First-principles data

According to DFT (r2SCAN), tetragonal CuBa2H6 in I4/mmm has a cell volume V of 240.4 Å³ and a number of formula units Z of 2.

According to MACE-MPA-0 (machine-learned potential), rhombohedral NdKSe2 in R-3m has a cell volume V (hexagonal axes, 12 atoms) of 382.1 Å³ and a volume per atom of 31.84 Å³.

According to DFT (r2SCAN), Pb4P6N12S in I-43m has a cell volume V of 697.4 Å³, a number of formula units Z of 2 and a volume per atom of 15.16 Å³.

At the DFT (PBEsol) level, monoclinic Pb2Au2LiNaTe4 in P2 shows a cell volume V (10 atoms) of 293.5 Å³.

According to hybrid DFT (HSE06), cubic RuScCa2O6 in Fm-3m (remark: not the ground state) has a cell volume V of 487.6 Å³ and a number of atoms in the cell of 40.

At the DFT (r2SCAN) level, CoPtNi4Al8 in P2/m shows a cell volume V (14 atoms) of 185.8 Å³ and a volume per atom of 13.27 Å³.

According to DFT (r2SCAN), tetragonal CuInY2 in P4/mmm has a cell volume V (Z = 1) of 96.51 Å³.

According to DFT (PBE), ZrCu4Al in F-43m has a cell volume V of 340.1 Å³, a number of formula units Z of 4 and a volume per atom of 14.17 Å³.

According to DFT (PBEsol), tetragonal TiAg2MgS4 in I-42m has a cell volume V (16 atoms) of 351.2 Å³ and a volume per atom of 21.95 Å³.

At the SevenNet-l3i5 (machine-learned potential) level, rhombohedral Zn3Cd2MgO6 in R3 shows a cell volume V (hexagonal axes) of 497.5 Å³ and a number of atoms in the cell of 36.

At the DFT (r2SCAN) level, orthorhombic Y2Se2Te in Immm shows a cell volume V (Z = 2) of 322.4 Å³ and a volume per atom of 32.24 Å³.

According to HSE06+D3, IrSF in P3m1 has a cell volume V (Z = 1) of 47.32 Å³.

At the r²SCAN+rVV10 level, monoclinic Si8SeS3 in Cm shows a cell volume V of 518.4 Å³ and a number of atoms in the cell of 24.

At the PET-OMat-S (machine-learned potential) level, tetragonal Zn4BaGeSi2 in P4/mmm shows a cell volume V of 159.8 Å³ and a number of formula units Z of 1.

According to MACE-MPA-0 (machine-learned potential), LaNbCo4 in F-43m has a cell volume V (Z = 4) of 346.9 Å³.

At the DFT (r2SCAN) level, rhombohedral Na2CsAs in R-3m shows a cell volume V (hexagonal axes, 12 atoms) of 414.4 Å³ and a volume per atom of 34.53 Å³.